## Cs2AgU3Se8 [Cm]
r²SCAN+rVV10 results
centroid of the occupied U 5f PDOS (EF = 0): -0.94 eV
Se 4p electron count per atom (filled states): 4.5
centroid of the occupied Se 4p PDOS (EF = 0): -2.40 eV

## AgS₄SnTe [Imma]
r2SCAN results
centroid of the occupied Te 5s PDOS (EF = 0): -12.05 eV
Te 5p electron count per atom (filled states): 3.1
S 3p electron count per atom (filled states): 4.6
centroid of the occupied S 3p PDOS (EF = 0): -3.90 eV

## Ce₂RbS₆ [Immm]
r²SCAN+rVV10 results
centroid of the occupied S 3p PDOS (EF = 0): -3.22 eV

## As₂HgSn [I4̄2d]
r²SCAN+rVV10 results
centroid of the occupied As 4s PDOS (EF = 0): -11.12 eV
As 4p electron count per atom (filled states): 3.9
centroid of the occupied As 4p PDOS (EF = 0): -3.07 eV

## GaVS2 [P-6m2]
r2SCAN results
centroid of the occupied S 3p PDOS (EF = 0): -4.09 eV

## Cu2InS3 [Cc]
r2SCAN results
centroid of the occupied S 3p PDOS (EF = 0): -3.66 eV

## Cr₃Cu₂S₈Ta [Pm]
r2SCAN results
centroid of the occupied S 3p PDOS (EF = 0): -3.85 eV

## BaLaPdS₃ [Cmcm]
r²SCAN+rVV10 results
centroid of the occupied Pd 4d PDOS (EF = 0): -2.39 eV
S 3p electron count per atom (filled states): 4.9
centroid of the occupied S 3p PDOS (EF = 0): -2.56 eV

## Y4Bi2AsP [P2/m]
r²SCAN+rVV10 results
centroid of the occupied As 4s PDOS (EF = 0): -10.76 eV
As 4p electron count per atom (filled states): 4.0
centroid of the occupied As 4p PDOS (EF = 0): -2.74 eV
P 3p electron count per atom (filled states): 4.0
centroid of the occupied P 3p PDOS (EF = 0): -2.81 eV

## Y6SiTe3S2 [C2/m]
r²SCAN+rVV10 results
centroid of the occupied Te 5p PDOS (EF = 0): -4.04 eV
S 3p electron count per atom (filled states): 4.6
centroid of the occupied S 3p PDOS (EF = 0): -5.38 eV

## AgSb6Te10 [R-3m]
r²SCAN+rVV10 results
centroid of the occupied Te 5s PDOS (EF = 0): -11.21 eV
Te 5p electron count per atom (filled states): 4.3
centroid of the occupied Te 5p PDOS (EF = 0): -2.74 eV

## AuBi₂Pu [P4/nmm]
r²SCAN+rVV10 results
centroid of the occupied Bi 6s PDOS (EF = 0): -11.01 eV
Bi 6p electron count per atom (filled states): 3.2
centroid of the occupied Bi 6p PDOS (EF = 0): -2.81 eV

## Sn5AsTe4 [I4]
r²SCAN+rVV10 results
centroid of the occupied As 4p PDOS (EF = 0): -2.88 eV
Te 5s electron count per atom (filled states): 1.8
centroid of the occupied Te 5s PDOS (EF = 0): -11.38 eV
Te 5p electron count per atom (filled states): 4.3
centroid of the occupied Te 5p PDOS (EF = 0): -2.95 eV

## CTlZr₂ [P6₃/mmc]
r2SCAN results
centroid of the occupied C 2p PDOS (EF = 0): -3.23 eV

## KCeCuTe4 [P4/nmm]
r²SCAN+rVV10 results
centroid of the occupied Cu 3d PDOS (EF = 0): -2.21 eV
Te 5s electron count per atom (filled states): 1.8
centroid of the occupied Te 5s PDOS (EF = 0): -11.24 eV
Te 5p electron count per atom (filled states): 4.5
centroid of the occupied Te 5p PDOS (EF = 0): -2.87 eV

## As₄Co₃La₂Pd [P4̄m2]
r2SCAN results
centroid of the occupied Pd 4d PDOS (EF = 0): -3.45 eV
As 4s electron count per atom (filled states): 1.5
centroid of the occupied As 4s PDOS (EF = 0): -11.60 eV
As 4p electron count per atom (filled states): 3.6
centroid of the occupied As 4p PDOS (EF = 0): -3.92 eV

## C₃Hf₂P₃Ta₄ [C2/c]
r2SCAN results
centroid of the occupied P 3p PDOS (EF = 0): -4.28 eV

## La4SnCBi [Cmcm]
r2SCAN results
centroid of the occupied Bi 6p PDOS (EF = 0): -2.52 eV

## As₃La₆SbTe₂ [C2/m]
r²SCAN+rVV10 results
centroid of the occupied Te 5s PDOS (EF = 0): -11.89 eV
Te 5p electron count per atom (filled states): 4.4
centroid of the occupied Te 5p PDOS (EF = 0): -3.62 eV

## CrNp₃Rb₃Se₈ [R3̄m]
r²SCAN+rVV10 results
centroid of the occupied Np 5f PDOS (EF = 0): -0.95 eV
Se 4p electron count per atom (filled states): 4.7
centroid of the occupied Se 4p PDOS (EF = 0): -2.72 eV

## C₃Sn₄Y₁₀ [I4/mmm]
r2SCAN results
centroid of the occupied C 2p PDOS (EF = 0): -2.53 eV

## AsCHfV [P6₃mc]
r2SCAN results
centroid of the occupied As 4s PDOS (EF = 0): -11.55 eV
As 4p electron count per atom (filled states): 3.6
centroid of the occupied As 4p PDOS (EF = 0): -3.66 eV

## Bi₅MnPr₃ [P6₃/mcm]
r²SCAN+rVV10 results
centroid of the occupied Bi 6p PDOS (EF = 0): -2.40 eV

## AgSSeSn [P4mm]
r²SCAN+rVV10 results
centroid of the occupied Se 4p PDOS (EF = 0): -3.78 eV
S 3p electron count per atom (filled states): 4.8
centroid of the occupied S 3p PDOS (EF = 0): -3.12 eV